Simulation summary

At the r²SCAN level, orthorhombic MnCoGe shows an elastic constant (C44) of 77.3 GPa, an elastic constant (C55) of 70.7 GPa and an elastic constant (C66) of 70.5 GPa.
According to r²SCAN, Na3POS3 (sodium trithiophosphate) (space group Cmc2_1) has an electron Frohlich coupling of 2.98, an electron polaron binding of 100 meV, an electron polaron mass of 1.2 m_e and a mean longitudinal polar phonon of 32 meV.
According to r²SCAN+rVV10, C5H5O2N3 (space group P2_1/m) has a mean Bader basin volume (C) of 8.2 Å³, a mean Bader basin volume (H) of 5.5 Å³, a mean Bader basin volume (O) of 17.9 Å³ and a mean Bader basin volume (N) of 11.0 Å³.
At the vdW-DF-C09 level, Fe2 Mg1 O9 Sr3 (space group P-3m1) (ε_biax = -1.5% in the (0001) plane) shows a largest spin moment on one atom of 2.146 μB.
At the r²SCAN+U level, Ni2Si(P2O7)2 (space group C2/c) shows a net magnetic moment of 0.00 μB per atom.
According to r²SCAN+rVV10, TeSe (space group Fm-3m) has a states at Fermi level with spin-orbit coupling of 0.52 per eV per atom.
According to r²SCAN, Hf1 Mn1 Rh1 Ti1 (space group P4mm) has a field gradient Vzz (Hf) of -1.80 ×10²¹ V/m², a field gradient's asymmetry (Hf) of 0.00, a quadrupole coupling size (Hf) of 146 MHz, a highest NQR line (Hf) of 31.4 MHz, a field gradient Vzz (Ti) of -0.11 ×10²¹ V/m² and a field gradient's asymmetry (Ti) of 0.00.
At the r²SCAN level, P1 S3 Sc8 Se3 (space group R-3m) shows a states at the Fermi level per eV per atom of its element (Sc 3d) of 0.75, a states at the Fermi level per eV per atom of its element (P 3p) of 0.024, a states at the Fermi level per eV per atom of its element (Se 4p) of 0.071 and a states at the Fermi level per eV per atom of its element (S 3p) of 0.041.
At the HSE level, the Nb(3d5/2) photoemission peak of Ba5 Nb4 O15 (space group P-3m1) shows a binding energy from the valence band top of 202.81 eV.
At the GGA-PBEsol level, neutral antisite Ni on the Co sublattice in Co2 Ni1 Pt6 (space group Fmmm) (27-atom supercell, referenced to the pure elements) shows a formation energy of 0.11 eV.
At the r²SCAN level, Co3 Mn4 Ni1 (space group I4/mmm) shows an absorption of a small sphere in water (400 to 700 nm) of 10 μm²/μm³ and an absorption of a small sphere in water (700 to 1350 nm) of 7.2 μm²/μm³.
At the LDA level, KZnP (space group P63/mmc) (on the lattice of RbZnP) (remark: without LO-TO splitting) shows a highest zone-center phonon frequency of 330 cm⁻¹.
According to r²SCAN, CmSiO4 (space group I4_1/amd) has a mean Bader basin volume (Cm) of 15.1 Å³, a mean Bader basin volume (Si) of 2.8 Å³ and a mean Bader basin volume (O) of 14.7 Å³.
At the r²SCAN level, W2Rh3Ir3 (space group Amm2) shows a theoretical band gap of 0.00 eV.
According to r²SCAN, Nb1 Ni1 Ti4 (space group P4/mmm) has a volume of 16.1 Å³ per atom.
At the r²SCAN level, SrLa2Au (space group P4mm) shows a unscreened plasma energy of free electrons of 2.99 eV, a least unscreened plasma energy over polarisations of 2.35 eV, a lowest plasmon of 9.82 eV, a plasmonic quality −ε1/ε2 at 633 nm of 0.58, a sunlight absorbed by an opaque piece of 38 % and a daylight through a 10 nm film of 31 %.
According to r²SCAN, N6 Sc8 Zr1 (space group R-3) has a plasma frequency of 3.15 eV, a rms Fermi velocity of 4.07 ×10⁵ m/s, a resistivity times mean free path of 21.1 ×10⁻¹⁶ Ω m², a lowest plasma frequency of 1.46 eV, a highest plasma frequency of 3.72 eV and a resistivity times mean free path along best axis of 15.5 ×10⁻¹⁶ Ω m².
At the r²SCAN level, KSm(SO4)2·H2O (space group P21/c) shows a distance to the next valence band of 0.00 eV.
At the r²SCAN+rVV10 with HSE06 band edges level, the cubic NaCl (100)/orthorhombic Ca2SnO4 (010) heterojunction, fit 2 shows a valence offset (film less substrate) of -0.877 eV and a conduction offset (film less substrate) of 1.33 eV.
At the HSE level, Na2Cu2ZrSe4 (space group C2/m) (remark: without LO-TO splitting) shows a highest zone-center phonon frequency of 227 cm⁻¹.
At the r²SCAN with HSE06 band edges level, antisite Te on the Se sublattice in Se4 Te1 Zn5 (space group I-4m2) (Wyckoff 4f, x = 0, y = 0.5, z = 0.65, most favourable chemical potentials for this defect) shows a formation energy with Fermi level in mid gap of 0.10 eV.
At the r²SCAN level, the random-alloy phase of Sc(Ru1−xMnx)2 (x = 0.25) (space group P6_3/mmc) shows a formation energy of -0.41 eV per atom.
According to r²SCAN+rVV10, Br1 I2 Na5 O1 (space group Immm) has an energy above hull of 51 meV/atom, a cohesive energy of 2.92 eV/atom, a density of 3.38 g/cm³ and a formation energy with spin-orbit coupling of -1.480 eV/atom.
At the r²SCAN level, O8 Pu1 Se2 Sr1 (space group P-1) shows a hole mass (at 9° from c) of 5.2 m_e, a hole mass (at 9° from the normal to the bc plane) of 7.4 m_e and a hole mass (at 17° from b) of 15 m_e.